{"formula": "Sr2InRhO6", "sg": "Fm-3m, #225", "xc": "DFT (r2SCAN)", "R(450 nm) [%]": 15, "R(550 nm) [%]": 13, "R(633 nm) [%]": 15, "R(650 nm) [%]": 16}
{"formula": "SrPt3ZnB", "sg": "P6/mmm, #191", "xc": "DFT (r2SCAN)", "R(450 nm) [%]": 53, "R(550 nm) [%]": 53, "R(633 nm) [%]": 61, "R(650 nm) [%]": 61}
{"formula": "Ca3Pd9B2As", "sg": "P-3m1, #164", "xc": "DFT (r2SCAN)", "R(450 nm) [%]": 47, "R(550 nm) [%]": 55, "R(633 nm) [%]": 52, "R(650 nm) [%]": 52}
{"formula": "Pd2HfIn", "sg": "P4/mmm, #123", "xc": "DFT (r2SCAN)", "R(450 nm) [%]": 38, "R(550 nm) [%]": 50, "R(633 nm) [%]": 57, "R(650 nm) [%]": 57}
{"formula": "Mg4AuGa3", "sg": "P4/mmm", "xc": "DFT (r2SCAN)", "R(450 nm) [%]": 60, "R(550 nm) [%]": 90, "R(633 nm) [%]": 93, "R(650 nm) [%]": 93}
{"formula": "Sr2HgBiP", "sg": "P2_1/m, #11", "xc": "r2SCAN+rVV10", "R(450 nm) [%]": 40, "R(550 nm) [%]": 42, "R(633 nm) [%]": 43, "R(650 nm) [%]": 43}
{"formula": "Y2IrPd3In2", "sg": "P3m1, #156", "xc": "DFT (r2SCAN)", "R(450 nm) [%]": 50, "R(550 nm) [%]": 50, "R(633 nm) [%]": 56, "R(650 nm) [%]": 57}
{"formula": "Ti2Pd9Zn", "sg": "P4/mmm", "xc": "DFT (r2SCAN)", "R(450 nm) [%]": 62, "R(550 nm) [%]": 64, "R(633 nm) [%]": 67, "R(650 nm) [%]": 66}
{"formula": "AuSnIrS3", "sg": "Cmcm", "xc": "DFT (r2SCAN)", "R(450 nm) [%]": 42, "R(550 nm) [%]": 40, "R(633 nm) [%]": 39, "R(650 nm) [%]": 38}
{"formula": "Hf2IrAu3", "sg": "P4mm, #99", "xc": "DFT (r2SCAN)", "R(450 nm) [%]": 49, "R(550 nm) [%]": 47, "R(633 nm) [%]": 44, "R(650 nm) [%]": 44}
{"formula": "WAl14", "sg": "P4_2/mnm, #136", "xc": "DFT (r2SCAN)", "R(450 nm) [%]": 76, "R(550 nm) [%]": 75, "R(633 nm) [%]": 75, "R(650 nm) [%]": 75}
{"formula": "ScHfN2", "sg": "P6_3/mmc, #194", "xc": "DFT (r2SCAN)", "R(450 nm) [%]": 17, "R(550 nm) [%]": 30, "R(633 nm) [%]": 45, "R(650 nm) [%]": 47}
{"formula": "CaLaAgGa", "sg": "F-43m, #216", "xc": "DFT (r2SCAN)", "R(450 nm) [%]": 59, "R(550 nm) [%]": 62, "R(633 nm) [%]": 55, "R(650 nm) [%]": 54}
{"formula": "HfZr2Al", "sg": "P4/mmm, #123", "xc": "DFT (r2SCAN)", "R(450 nm) [%]": 45, "R(550 nm) [%]": 56, "R(633 nm) [%]": 60, "R(650 nm) [%]": 59}
{"formula": "Y4PdGe8", "sg": "Pmm2, #25", "xc": "DFT (r2SCAN)", "R(450 nm) [%]": 49, "R(550 nm) [%]": 51, "R(633 nm) [%]": 52, "R(650 nm) [%]": 52}
{"formula": "Ti2TaAu", "sg": "P4/mmm, #123", "xc": "DFT (r2SCAN)", "R(450 nm) [%]": 49, "R(550 nm) [%]": 54, "R(633 nm) [%]": 57, "R(650 nm) [%]": 58}
{"formula": "CaCo2B2N", "sg": "I4/mmm, #139", "xc": "DFT (r2SCAN)", "R(450 nm) [%]": 46, "R(550 nm) [%]": 54, "R(633 nm) [%]": 56, "R(650 nm) [%]": 56}
{"formula": "MnAgZn2", "sg": "P4/mmm, #123", "xc": "DFT (r2SCAN)", "R(450 nm) [%]": 57, "R(550 nm) [%]": 56, "R(633 nm) [%]": 68, "R(650 nm) [%]": 71}
{"formula": "Y2Al3Ge", "sg": "Pmm2, #25", "xc": "DFT (r2SCAN)", "R(450 nm) [%]": 48, "R(550 nm) [%]": 53, "R(633 nm) [%]": 59, "R(650 nm) [%]": 61}
{"formula": "PdPt4Zn5", "sg": "P4/mmm, #123", "xc": "DFT (r2SCAN)", "R(450 nm) [%]": 52, "R(550 nm) [%]": 57, "R(633 nm) [%]": 60, "R(650 nm) [%]": 60}
{"formula": "CaRh6Zn5", "sg": "Immm, #71", "xc": "DFT (r2SCAN)", "R(450 nm) [%]": 49, "R(550 nm) [%]": 51, "R(633 nm) [%]": 51, "R(650 nm) [%]": 52}
{"formula": "BaSr5Au6", "sg": "Cmmm", "xc": "DFT (r2SCAN)", "R(450 nm) [%]": 18, "R(550 nm) [%]": 45, "R(633 nm) [%]": 53, "R(650 nm) [%]": 55}
{"formula": "Hf2NiAl3", "sg": "P6_3/mmc, #194", "xc": "DFT (r2SCAN)", "R(450 nm) [%]": 50, "R(550 nm) [%]": 52, "R(633 nm) [%]": 51, "R(650 nm) [%]": 51}
{"formula": "BaSrCuZn", "sg": "R3m", "xc": "r2SCAN+rVV10", "R(450 nm) [%]": 63, "R(550 nm) [%]": 68, "R(633 nm) [%]": 74, "R(650 nm) [%]": 73}
{"formula": "ScZrRuRh", "sg": "P4mm", "xc": "DFT (r2SCAN)", "R(450 nm) [%]": 41, "R(550 nm) [%]": 46, "R(633 nm) [%]": 52, "R(650 nm) [%]": 53}
{"formula": "TiRhPdZn", "sg": "I-4m2, #119", "xc": "DFT (r2SCAN)", "R(450 nm) [%]": 52, "R(550 nm) [%]": 52, "R(633 nm) [%]": 53, "R(650 nm) [%]": 54}
{"formula": "CoSbSe", "sg": "Pmn2_1, #31", "xc": "DFT (r2SCAN)", "R(450 nm) [%]": 49, "R(550 nm) [%]": 49, "R(633 nm) [%]": 51, "R(650 nm) [%]": 52}
{"formula": "Nb5Cu4Ge4", "sg": "I4/m, #87", "xc": "DFT (r2SCAN)", "R(450 nm) [%]": 47, "R(550 nm) [%]": 49, "R(633 nm) [%]": 51, "R(650 nm) [%]": 52}
{"formula": "Sr3Ni2As3", "sg": "Cmcm", "xc": "DFT (r2SCAN)", "R(450 nm) [%]": 29, "R(550 nm) [%]": 44, "R(633 nm) [%]": 46, "R(650 nm) [%]": 47}
{"formula": "LaRh2Ga3", "sg": "Cmcm, #63", "xc": "DFT (r2SCAN)", "R(450 nm) [%]": 42, "R(550 nm) [%]": 53, "R(633 nm) [%]": 56, "R(650 nm) [%]": 57}
{"formula": "Rh5Pt4", "sg": "I4/mmm, #139", "xc": "DFT (r2SCAN)", "R(450 nm) [%]": 76, "R(550 nm) [%]": 80, "R(633 nm) [%]": 81, "R(650 nm) [%]": 81}
{"formula": "CaGeAs", "sg": "P4/nmm, #129", "xc": "DFT (r2SCAN)", "R(450 nm) [%]": 38, "R(550 nm) [%]": 47, "R(633 nm) [%]": 40, "R(650 nm) [%]": 38}